Task: estimate the vdW-DF-cx result for rhombohedral PtCa2Se [R-3m, rhombohedral].
Answer: E_f -1.36 eV per atom

Task: estimate the GGA-PBEsol result for the (10-10) surface of MgCuSb [P63mc] (3.7 Å film).
Answer: work function φ 4.38 eV

Q: What does r2SCAN+rVV10 give for the (010) surface of Sr2HfS4 [Pbam] (ending in S over Hf, from the bulk band edges)?
A: The surface ionization potential (IP) is 6.19 eV.

Task: estimate the r2SCAN+rVV10 result for monoclinic C5H8N4O3 [P21, monoclinic].
Answer: mean atoms-in-molecules (AIM) charge on C 0.42 e, mean atoms-in-molecules (AIM) charge on H 0.34 e, mean atoms-in-molecules (AIM) charge on O -0.58 e and mean atoms-in-molecules (AIM) charge on N -0.77 e

Q: What does r²SCAN give for BaLa2RuO7 [P21/c]?
A: The first moment of the normalized barium partial phonon density of states is 97 cm-1, the first moment of the normalized lanthanum partial phonon density of states is 127 cm-1, the first moment of the normalized ruthenium partial phonon density of states is 263 cm-1 and the first moment of the normalized oxygen partial phonon density of states is 367 cm-1.

Q: What does GGA-PBEsol give for monoclinic GaKSe2 [C2/c, monoclinic]?
A: The Debye temperature from elastic constants is 162.0 K.

Task: estimate the DFT-LDA result for cubic SiB6.
Answer: minimum optical phonon frequency ω_min at the Γ point (imaginary modes negative) -238.6 cm-1

Q: What does r2SCAN+rVV10 give for Ba8AuSb5 [I-4]?
A: The Ba 5p orbital occupancy per atom is 6.0, the normalized first moment of the occupied Ba 5p projected density of states about the VBM is -13.40 eV, the Au 5d orbital occupancy per atom is 9.9, the normalized first moment of the occupied Au 5d projected density of states about the VBM is -3.93 eV, the Sb 5s orbital occupancy per atom is 1.8 and the normalized first moment of the occupied Sb 5s projected density of states about the VBM is -7.66 eV.

Q: What does r2SCAN+rVV10 give for orthorhombic BiLa4Se3 [Pmmm, orthorhombic]?
A: The wavelength of the dip in reflectivity is 700 nm and the reflectance at the local minimum of the reflection spectrum is 17 %.

Q: What does r2SCAN+SOC give for YBiO3 [Pnma]?
A: The spin-splitting energy ΔE (VB) is 0.00 meV, the valence-band spin-splitting coefficient α is 0.00 eV Å, the SOC-induced conduction-band spin splitting is 0.00 meV and the linear spin-splitting coefficient of the conduction band is 0.00 eV Å.

Q: What does r²SCAN give for tetragonal InMnHf2 [P4/mmm, tetragonal]?
A: The density of states within about 0.2 eV of the Fermi energy is 0.318 states/eV per atom and the mean Fermi velocity ⟨vF⟩ is 3.356 10⁵ m/s.

Q: What does r2SCAN+rVV10 with HSE06 band edges give for the P_Se defect in monoclinic RbBSe3 [P21/c, monoclinic] (on the 4e position, fractional coordinates 0.44, 0.68, 0.68)?
A: The no. of unpaired electrons for defect charge +1 is 0.00, the no. of unpaired electrons for defect charge 0 is 1 and the no. of unpaired electrons for defect charge -1 is 0.00.